formula & symmetry & system & functional & remark & result \\
\hline
VCu$_{3}$O$_{6}$ & Cmc2$_{1}$ & - & r²SCAN & - & single-axis rms displacement u$_{rms}$ (Cu, 0 K) 0.046 Å; single-axis rms displacement u$_{rms}$ (V, 0 K) 0.040 Å; single-axis rms displacement u$_{rms}$ (O, 0 K) 0.062 Å \\
SnPtS$_{4}$ & C2/m & - & r2SCAN+rVV10 & - & hole DOS mass m$_{dh}$ 1.8 m_e; hole effective density of states (Nv) at 300 K 6.3e+19 cm⁻³; energy offset between the first and second valence bands 0.22 eV \\
AgCaF$_{6}$ & C2/m & - & r²SCAN & - & average net Bader charge per Ag atom 1.79 e; average net Bader charge per Ca atom 1.74 e; average net Bader charge per F atom -0.59 e \\
MgBO$_{2}$F & I-42m & - & r²SCAN & - & density ρ 3.34 g/cm³; cohesive energy per atom 5.78 eV atom⁻¹ \\
TiLaC & Pmmn & - & r²SCAN & - & density ρ 5.247 g/cm³; mean nearest-neighbour (NN) spacing 2.280 Å; cell parameter a 3.403 Å; b-axis lattice constant 4.251 Å; unit-cell edge length c 8.697 Å; Ti-site bond length averaged over the 4 nearest neighbours 2.145 Å \\
IrMnO$_{6}$ & C2 & - & r2SCAN+rVV10 & - & average volume of manganese atoms by Bader partitioning 6.5 Å3; average volume of iridium atoms by Bader partitioning 10.1 Å3; average volume of oxygen atoms by Bader partitioning 13.5 Å3 \\
ferric antimonate & I4$_{1}$md & biaxial ε$_{∥}$ = -1.2%, (001) plane & HSE06 & - & net magnetization 0.00 μB/atom \\
V$_{4}$MgS$_{8}$ & P-1 & - & r²SCAN & - & elastic constant C$_{45}$ 1.1 GPa; elastic constant C$_{46}$ -0.4 GPa; elastic constant C$_{56}$ 3.5 GPa \\
Au2S & Pn-3m & +1.6% uniaxial strain along [111], other dimensions held & r²SCAN & - & E$_{strained}$ − E$_{unstrained}$ 1.638 meV/atom; uniaxial stress (+ tensile, − compressive) 1.371 GPa \\
AlAs & F-43m & S migration by the vacancy mechanism, zinc-blende, on As's site, paired with a vacancy of As, charge +2 & r²SCAN & The guest and the vacancy have formal charges of one sign, so they may repel, and be kept together only by the definition & migration barrier in all three dimensions 2.35 eV; peak energy of the highest guest-atom jump 2.14 eV \\
Ni(111) on Na2O(111) (antifluorite structure) & - & - & r2SCAN+rVV10 & this method failed a lab check: a work of adhesion's change between two substrates & interfacial cleavage energy 0.62 J/m2; work of adhesion (lesser of the work of separation and twice the metal surface energy) 0.62 J/m2; Young's contact angle 138 deg \\
Cd5SSe4 & I4/m & - & HSE06 & doubtful & calculated energy gap 0.52 eV \\